DFT results

Formula & Space group & Functional & Result \\
\hline
dicalcium stannate & No. 61 & r2SCAN meta-GGA & shear modulus 60 GPa; Young's modulus 156 GPa \\
gamma-Be2BO3F & - & r2SCAN meta-GGA & shear modulus 56 GPa; Young's modulus 147 GPa \\
Ca2LaZn & I4/mmm & r2SCAN meta-GGA & shear modulus 17.6 GPa; Young's modulus 43.5 GPa; Poisson ratio 0.24; density 3.48 g/cm³; hydrostatic bulk modulus 27.2 GPa; universal anisotropy index 0.16 \\
Cr3GaMg2S8 & No. 166 & r2SCAN meta-GGA & shear modulus 36.3 GPa; Young's modulus 95.5 GPa; Poisson ratio 0.32; density 3.31 g/cm³; hydrostatic bulk modulus 86.5 GPa; universal anisotropy index 0.87 \\
Pd2MgLa & No. 59 & r2SCAN meta-GGA & shear modulus 18.8 GPa; Young's modulus 51.7 GPa; Poisson ratio 0.38; density 7.14 g/cm³; hydrostatic bulk modulus 69.9 GPa; universal anisotropy index 3.3 \\
LuHgIn & P63mc & DFT (PBEsol) & shear modulus 41 GPa; Young's modulus 104 GPa \\
Pd2CaGe2 & No. 139 & r2SCAN meta-GGA & shear modulus 31.0 GPa; Young's modulus 84.1 GPa; Poisson ratio 0.35; density 7.05 g/cm³; hydrostatic bulk modulus 95.5 GPa; universal anisotropy index 0.57 \\
ReW5NaAsTe7 & No. 1 & r2SCAN meta-GGA & shear modulus 18 GPa; Young's modulus 48 GPa \\